First-principles data

Sc₂AgS₄ [Fd3̄m, no. 227] by r2SCAN → Vzz at the Ag nucleus 0.00 ×10²¹ V/m², Vzz at the Sc nucleus -0.58 ×10²¹ V/m², ηQ(Sc) 0.00, Sc quadrupolar coupling constant CQ (absolute value) 3.09 MHz, Sc NQR frequency ν_NQR (highest line) 0.662 MHz, Vzz at the S nucleus 4.78 ×10²¹ V/m²
tin(IV) iodate [P1̄, no. 2], Cr_Sn, host decomposition products as atomic reservoirs by r2SCAN+rVV10 with HSE06 band edges → energy of formation for net charge -4 with the electron chemical potential at the VBM 14.27 eV